orthorhombic TaLu$_{2}$ScO$_{7}$ [#63]
functional: DFT (PBEsol)
hole effective mass (harmonic mean over directions): 1.738 mₑ

monoclinic MnTiHfMg3N6 [C2]
functional: DFT (r2SCAN)
hole effective mass (harmonic mean over directions): 0.516 mₑ
shear modulus (VRH average): 156.7 GPa
Hill-averaged Young's modulus: 376.2 GPa
maximum spin magnetic moment on a single atom: 2.926 μ_B
ΔE$_{mix}$ vs. C2/m Mg$_{3}$HfTi$_{2}$N$_{6}$ and C2/m Mg$_{3}$HfMn$_{2}$N$_{6}$: 7.744 meV atom⁻¹
polycrystalline Poisson's ratio ν (Hill average): 0.200

trigonal Sn$_{2}$SrTe$_{3}$ [#164]
functional: OFR2
hole effective mass (harmonic mean over directions): 0.191 mₑ

Mg2Cd2ZnS5 [Imm2]
functional: DFT (r2SCAN)
hole effective mass (harmonic mean over directions): 0.598 mₑ